First-principles data

1. Cs2MgC2O6 (No. 166): r²SCAN+rVV10 unit-cell volume (hexagonal axes) 491.0 Å³, number of atoms in the cell 33
2. Ni4PdCo3 (No. 12): DFT-PBEsol unit cell volume 175.4 Å³, number of formula units Z 2, volume per atom 10.96 Å³
3. Lu3La2P4 (No. 166): DFT-PBE volume of the unit cell (hexagonal axes, Z = 3) 679.9 Å³, volume per atom 25.18 Å³
4. zinc-blende BP (F-43m): PBE+D3(BJ) unit cell volume (Z = 4) 91.33 Å³
5. rock-salt InN (Fm-3m): DFT-r2SCAN volume of the conventional unit cell 101.3 Å³, number of atoms in the cell 8
6. Cd13K (No. 226): DFT-PBEsol volume of the conventional unit cell (112 atoms) 2577 Å³, volume per atom 23.00 Å³
7. WV4Ta (No. 216): DFT-r2SCAN unit cell volume (Z = 4) 347.3 Å³
8. YNiSi2 (Cmcm): DFT-r2SCAN cell volume (Z = 4) 257.9 Å³
9. AgCuCdPbSe4 (I-4): DFT-r2SCAN unit cell volume (16 atoms) 432.7 Å³, volume per atom 27.05 Å³
10. Au2NaRb3As2 (No. 6): DFT-PBEsol volume of the unit cell 239.7 Å³, number of formula units Z 1
11. CuI (No. 156): PBE+D3(BJ) unit cell volume (Z = 6) 309.2 Å³
12. GaIn3P3As (No. 38): DFT-r2SCAN unit cell volume (16 atoms) 399.7 Å³
13. Ca3TeO6 (P21/c): r²SCAN+rVV10 unit cell volume 257.0 Å³, number of atoms in the cell 20, volume per atom 12.85 Å³
14. RhTi (No. 10): HISS conventional cell volume (6 atoms) 86.86 Å³
15. orthorhombic-II HfO2: DFT (LDA) unit cell volume 113.5 Å³, number of atoms in the cell 12
16. Ge6STe5 (No. 12): MACE-MPA-0 (machine-learned potential) cell volume (Z = 2) 622.1 Å³
17. Mg2Ge2PAs3 (C2): DFT-r2SCAN unit-cell volume (16 atoms) 383.6 Å³
18. MoTaN2 (No. 164): BLYP unit cell volume (Z = 1) 43.82 Å³, volume per atom 10.96 Å³
19. Sc7InN8 (P4/mmm): PET-OMAD-S (machine-learned potential) unit cell volume 181.3 Å³, number of atoms in the cell 16
20. SnSi2Ge3 (No. 119): DFT-PBE conventional cell volume (12 atoms) 292.1 Å³, volume per atom 24.34 Å³
21. AuMo2Ti (No. 131): DFT-r2SCAN unit cell volume 128.0 Å³, number of formula units Z 2, volume per atom 16.00 Å³
22. In7Au3 (No. 229): DFT-r2SCAN unit cell volume 948.0 Å³, number of atoms in the cell 40
23. In4P3As (No. 156): DFT-PBEsol volume of the conventional unit cell 208.5 Å³, number of formula units Z 1, volume per atom 26.06 Å³
24. Co4PtNi2 (Cm): DFT-r2SCAN conventional cell volume (Z = 2) 162.6 Å³
25. Zn2SrSb2 (No. 164): DFT-PBEsol conventional cell volume 131.9 Å³, number of formula units Z 1
26. Al4AuErSi2 (No. 166): DFT-r2SCAN cell volume V (hexagonal axes) 459.1 Å³, number of atoms in the cell 24
27. NiMg3Sb (No. 3): r²SCAN+rVV10 volume of the conventional unit cell 1522 Å³, number of atoms in the cell 70
28. Fe2CdSiP (No. 107): DFT-PBEsol unit cell volume 133.4 Å³, number of formula units Z 2
29. CuInW2O8 (C2/c): DFT-PBEsol cell volume (Z = 4) 550.9 Å³
30. Al2PtNi5 (No. 139): EAM (force field) cell volume V 198.8 Å³, number of formula units Z 2
31. BaCa3O (No. 221): DFT-PBEsol unit cell volume 145.9 Å³, number of formula units Z 1
32. Pt6Rh2W (No. 136): DFT-r2SCAN cell volume V 268.4 Å³, number of atoms in the cell 18